crystal & symmetry & case & method & remark & result & experimental value \\
\hline
Ca2Pd3CuAl4 & P-4m2 & - & DFT-r2SCAN & - & formation enthalpy -0.67 eV/atom & - \\
In$_2$Au$_2$Co & No. 156 & - & DFT-PBEsol & - & density of electronic states g(E) within roughly 0.2 eV on either side of the Fermi level 0.757 states/eV per atom; near-E$_F$ spin polarization -44.08 %; Voigt–Reuss–Hill shear modulus 29.89 GPa; Young's modulus E in the Hill approximation 82.51 GPa; elastic stiffness constant C$_{11}$ 156.6 GPa; elastic stiffness constant C$_{12}$ 108.9 GPa & - \\
In$_3$Al$_2$As$_2$Bi$_3$ & No. 44 & - & WC & - & calculated E$_{gap}$ 0.00 eV & - \\
Mo$_2$YLaO$_8$ & No. 82 & - & r2SCAN+U & - & V/N 13.3 Å3/atom & - \\
Pd$_2$Co$_5$FeN$_2$ & No. 139 & - & DFT-r2SCAN & - & maximum local moment m$_{max}$ 2.90 μ_B; J$_s$ 1.32 T; magnitude of the spin polarisation of the Fermi-level density of states 83 %; min(E$_{non}$-FM) − E$_{FM}$ 83 meV per magnetic atom & - \\
InCoY$_2$C & No. 123 & - & DFT-r2SCAN & - & interband ε$_2$ at 3 eV 11; interband ε$_2$ at 5 eV 4.9 & - \\
Ni$_2$Ru$_3$ & No. 65 & - & DFT-r2SCAN & - & bulk modulus B 285 GPa & - \\
β-gallium(III) selenide & - & - & DFT-HSE06 & - & calculated widest gap in the density of states around E$_F$ 2.097 eV; calculated energy separation between the highest filled and lowest empty states 2.097 eV & band gap = 1.96 eV (β, 300 K, indirect, electroabsorption) \\
MgS/MgS0.8125Se0.1875 on GaAs(110) & - & - & HSE06 + SOC & - & conduction band offset of the second layer with respect to the first layer -0.068 eV; valence band offset of the first layer with respect to the second layer -0.349 eV; calculated band gap E$_g$ of the first layer 4.532 eV; calculated band gap E$_g$ of the second layer 4.115 eV & - \\
SnS/BiTeI heterobilayer & - & - & r2SCAN+rVV10 & unreliable, as it has next to no gap & areal binding energy 14.00 meV/Å²; van der Waals gap 3.514 Å & - \\
In$_{0.0625}$Al$_{0.5625}$Ga$_{0.375}$As/Si$_{1-x}$Ge$_x$ (x = 0.90625) heterostructure, coherently strained to (110)-oriented Ge & - & - & HSE06 + SOC & this method failed a lab check: barrier for electrons & conduction band offset of the second layer with respect to the first layer -0.233 eV & - \\
Na$_2$N$_2$H$_{18}$B$_{12}$ & No. 164 & - & r2SCAN+rVV10 & - & formation enthalpy -0.36 eV/atom & - \\
Al3Zn2Sn & P4/mmm & - & r2SCAN+SOC & - & V/N 17.5 Å3/atom & - \\
Mg2CdSeS2 & Cmc21 & holes & HSE06 + SOC & - & (PF/τ)_max (300 K) 7.7 ×10¹⁰ W/(m K² s); (PF/τ)_max (600 K) 18 ×10¹⁰ W/(m K² s); (PF/τ)_max (900 K) 27 ×10¹⁰ W/(m K² s) & - \\
ZrNiCuIn & F-43m & - & DFT-r2SCAN & - & interband ε$_2$ at 0.5 eV 5.6; interband ε$_2$ at 0.75 eV 43; interband ε$_2$ at 1 eV 38; interband ε$_2$ at 1.25 eV 28; interband ε$_2$ at 1.5 eV 22; interband ε$_2$ at 2 eV 13 & - \\
Sc$_2$BaTe$_4$ & No. 62 & - & r2SCAN and r2SCAN+rVV10 & - & maximum polar-mode LO frequency ω$_{LO}$ 250 cm-1 & - \\
GaCoLa$_3$ & No. 12 & - & DFT-r2SCAN & - & bulk modulus B 40 GPa & - \\
ordered Hf$_{0.25}$Ti$_{0.75}$Mn$_2$ & No. 156 & - & DFT-r2SCAN & - & D(E$_F$) 0.54 per eV per atom & - \\
Cs2LiNiBr6 & P-3m1 & - & DFT-HSE06 & - & calculated energy gap for one spin direction 3.17 eV & - \\
Co/InAlAs$_2$(001) contact & - & - & r2SCAN with HSE06 band edges & this method failed a lab check: a barrier's change between two contacts on one III–V crystal; this method failed a lab check: a barrier's change between two nitrides or other such compounds on Si or Ge & Schottky barrier to the conduction band 0.57 eV; Schottky barrier to the valence band 0.79 eV & - \\
HfTi2O6 & Pbcn & (010) surface & DFT-r2SCAN & - & E$_{surf}$ 1.19 J m⁻² & - \\
Rh4CuAl3 & R-3m & - & DFT-r2SCAN & - & real dielectric function ε$_1$(633 nm) -2.5; imaginary part of the relative permittivity at 633 nm 17 & - \\
In$_3$PtMg$_3$Ge$_2$ & No. 189 & - & DFT-r2SCAN & - & interband ε$_2$ at 0.5 eV 3.9; interband ε$_2$ at 0.75 eV 12; interband ε$_2$ at 1 eV 30; interband ε$_2$ at 1.25 eV 35; interband ε$_2$ at 1.5 eV 35; interband ε$_2$ at 2 eV 34 & - \\
Ba4Au3Sn & Pmm2 & - & DFT-r2SCAN & - & 5d-projected local density of states at the Fermi level per eV per barium atom 0.71; 5d-projected local density of states at the Fermi level per eV per gold atom 0.043; 5s-projected local density of states at the Fermi level per eV per tin atom 0.017; 5p-projected local density of states at the Fermi level per eV per tin atom 0.96 & - \\
AuAsTe & No. 29 & hole-type charge carriers & HSE06 + SOC & - & (PF/τ)_max (300 K) 17 ×10¹⁰ W/(m K² s); (PF/τ)_max (600 K) 43 ×10¹⁰ W/(m K² s); (PF/τ)_max (900 K) 69 ×10¹⁰ W/(m K² s) & - \\
half-Heusler IrZrSb & - & - & DFT-PBEsol & - & static ε$_r$ 22.1 & - \\
Y$_5$BSe$_4$ & No. 87 & - & DFT-r2SCAN & - & 4d-projected local density of states at the Fermi level per eV per yttrium atom 0.51; 2p-projected local density of states at the Fermi level per eV per boron atom 0.14; 4p-projected local density of states at the Fermi level per eV per selenium atom 0.052 & - \\
CuPd$_8$Y$_3$ & No. 160 & - & DFT-r2SCAN & - & electron occupation of the 4d subshell per yttrium atom 1.9; centre of gravity of the occupied Y 4d states with respect to the Fermi energy -2.66 eV; electron occupation of the 4d subshell per palladium atom 9.3; centre of gravity of the occupied Pd 4d states with respect to the Fermi energy -3.00 eV; electron occupation of the 3d subshell per copper atom 9.8; centre of gravity of the occupied Cu 3d states with respect to the Fermi energy -2.16 eV & - \\
ordered Hg$_{0.4}$Zn$_{0.6}$S$_{0.6}$Te$_{0.4}$ & No. 8 & - & DFT-PBEsol & - & formation enthalpy -0.43 eV/atom & - \\
Bi$_2$Pb$_3$S$_6$ & No. 63 & - & revPBE & it relaxed far from the starting structure & formation enthalpy -0.41 eV/atom & - \\
Co$_{24}$Fe$_7$Ta & No. 221 & - & DFT-r2SCAN & - & bulk modulus B 203 GPa & - \\
Pt$_4$Sr$_2$Ge$_3$As & No. 115 & - & DFT-r2SCAN & - & unscreened intraband plasma energy 4.49 eV; unscreened plasma energy (minimum over polarisation directions) 2.25 eV; position of the lowest plasmon resonance 14.68 eV; −ε$_1$/ε$_2$ at 633 nm 0.63; percentage of solar radiation absorbed by an opaque slab 38 %; visible light transmittance of a 10 nm film 37 % & - \\